* NiRu2Ir3 (C2/m): DFT-r2SCAN energy above the convex hull 52 meV atom⁻¹, atomization energy per atom 6.43 eV atom⁻¹, DOS at EF 0.87 per eV per atom, Sommerfeld constant without mass enhancement 12.30 mJ/(mol K²), mass per unit volume 17.24 g/cc, ΔHf (incl. SOC) 0.001 eV atom⁻¹